Computed values

Compound & Space group & System & Theory & Remark & Result \\
\hline
GaS & P-6m2 & electrons & HSE06 + spin-orbit coupling & - & S (300 K, doping 1e+18 cm⁻³) -605 uV/K; S (300 K, doping 1e+19 cm⁻³) -407 uV/K; S (300 K, doping 1e+20 cm⁻³) -209 uV/K; S (300 K, doping 1e+21 cm⁻³) -48 uV/K \\
GeAsSe & C2/m & holes & r2SCAN + spin-orbit coupling & The undoped crystal's own electrons and holes change the coefficient by 10 μV/K or more up to 10¹⁸ per cm³ at 600 K and up to 10¹⁹ at 900 K, and the second set's often at heavier doping and lower temperature too. Those values, of which some even have their sign reversed, hang on the gap, and on giving electrons and holes the same relaxation time. r2SCAN usually makes a gap too narrow. HSE06 gives these bands a gap of 1.06 eV & S (300 K, doping 1e+18 cm⁻³) 531 uV/K; S (300 K, doping 1e+19 cm⁻³) 335 uV/K; S (300 K, doping 1e+20 cm⁻³) 155 uV/K; S (300 K, doping 1e+21 cm⁻³) 47 uV/K \\
Al2Ge2O7 & P21/c & holes & r2SCAN + spin-orbit coupling & - & S (300 K, doping 1e+18 cm⁻³) 740 uV/K; S (300 K, doping 1e+19 cm⁻³) 542 uV/K; S (300 K, doping 1e+20 cm⁻³) 346 uV/K; S (300 K, doping 1e+21 cm⁻³) 166 uV/K \\
lithium hypophosphite & C2/m & holes & r2SCAN + spin-orbit coupling & The holes are so heavy that they may hop rather than move in bands, which the calculation assumes & S (300 K, doping 1e+18 cm⁻³) 723 uV/K; S (300 K, doping 1e+19 cm⁻³) 525 uV/K; S (300 K, doping 1e+20 cm⁻³) 328 uV/K; S (300 K, doping 1e+21 cm⁻³) 147 uV/K \\
RhAs3 & Im-3 & electrons & r2SCAN + spin-orbit coupling & The undoped crystal's own electrons and holes change the coefficient by 10 μV/K or more up to 10²⁰ per cm³ at 300 K, up to 10²⁰ at 600 K and up to 10²⁰ at 900 K, and the second set's often at heavier doping and lower temperature too. Those values, of which some even have their sign reversed, hang on the gap, and on giving electrons and holes the same relaxation time. r2SCAN can close a real gap. HSE06 gives these bands a gap of 0.04 eV & S (300 K, doping 1e+18 cm⁻³) 16 uV/K; S (300 K, doping 1e+19 cm⁻³) -120 uV/K; S (300 K, doping 1e+20 cm⁻³) -230 uV/K; S (300 K, doping 1e+21 cm⁻³) -66 uV/K \\
Ti2Ni2InSb & I-42d & electrons & HSE06 + spin-orbit coupling & - & S (300 K, doping 1e+18 cm⁻³) -551 uV/K; S (300 K, doping 1e+19 cm⁻³) -356 uV/K; S (300 K, doping 1e+20 cm⁻³) -174 uV/K; S (300 K, doping 1e+21 cm⁻³) -44 uV/K \\
PbSnTe2 & R-3m & electrons & HSE06 + spin-orbit coupling & - & S (300 K, doping 1e+18 cm⁻³) -184 uV/K; S (300 K, doping 1e+19 cm⁻³) -92 uV/K; S (300 K, doping 1e+20 cm⁻³) -52 uV/K \\
Ca5GeSe6 & C2/m & electrons & r2SCAN + spin-orbit coupling & - & S (300 K, doping 1e+18 cm⁻³) -502 uV/K; S (300 K, doping 1e+19 cm⁻³) -306 uV/K; S (300 K, doping 1e+20 cm⁻³) -130 uV/K; S (300 K, doping 1e+21 cm⁻³) -30 uV/K \\
tungsten(VI) oxide & Pbcm & electrons & HSE06 + spin-orbit coupling & - & S (300 K, doping 1e+18 cm⁻³) -449 uV/K; S (300 K, doping 1e+19 cm⁻³) -262 uV/K; S (300 K, doping 1e+20 cm⁻³) -126 uV/K; S (300 K, doping 1e+21 cm⁻³) -33 uV/K \\
yttrium scandate & P6_3/mmc & electrons & r2SCAN + spin-orbit coupling & - & S (300 K, doping 1e+18 cm⁻³) -632 uV/K; S (300 K, doping 1e+19 cm⁻³) -434 uV/K; S (300 K, doping 1e+20 cm⁻³) -237 uV/K; S (300 K, doping 1e+21 cm⁻³) -60 uV/K \\
Cd3ZnO4 & P-43m & electrons & HSE06 + spin-orbit coupling & - & S (300 K, doping 1e+18 cm⁻³) -271 uV/K; S (300 K, doping 1e+19 cm⁻³) -106 uV/K; S (300 K, doping 1e+20 cm⁻³) -29 uV/K \\
ZnGa2S4 & P-42m & electrons & r2SCAN + spin-orbit coupling & - & S (300 K, doping 1e+18 cm⁻³) -310 uV/K; S (300 K, doping 1e+19 cm⁻³) -134 uV/K; S (300 K, doping 1e+20 cm⁻³) -54 uV/K \\
AuP & Imma & holes & HSE06 + spin-orbit coupling & - & S (300 K, doping 1e+18 cm⁻³) 654 uV/K; S (300 K, doping 1e+19 cm⁻³) 456 uV/K; S (300 K, doping 1e+20 cm⁻³) 261 uV/K; S (300 K, doping 1e+21 cm⁻³) 83 uV/K \\
GeIr2Se5 & P2/m & electrons & HSE06 + spin-orbit coupling & - & S (300 K, doping 1e+18 cm⁻³) -538 uV/K; S (300 K, doping 1e+19 cm⁻³) -340 uV/K; S (300 K, doping 1e+20 cm⁻³) -149 uV/K \\
DyCuSn & P6_3/mmc & electrons & DFT-HSE06 & - & S (300 K, doping 1e+18 cm⁻³) -3 uV/K; S (300 K, doping 1e+19 cm⁻³) -3 uV/K; S (300 K, doping 1e+20 cm⁻³) -3 uV/K; S (300 K, doping 1e+21 cm⁻³) -3 uV/K \\
stannite Ag2CdGeSe4 & I-42m & holes & r2SCAN + spin-orbit coupling & The undoped crystal's own electrons and holes change the coefficient by 10 μV/K or more up to 10¹⁹ per cm³ at 600 K and up to 10²⁰ at 900 K, and the second set's often at heavier doping and lower temperature too. Those values, of which some even have their sign reversed, hang on the gap, and on giving electrons and holes the same relaxation time. r2SCAN usually makes a gap too narrow. HSE06 gives these bands a gap of 0.81 eV & S (300 K, doping 1e+18 cm⁻³) 481 uV/K; S (300 K, doping 1e+19 cm⁻³) 305 uV/K; S (300 K, doping 1e+20 cm⁻³) 162 uV/K; S (300 K, doping 1e+21 cm⁻³) 75 uV/K \\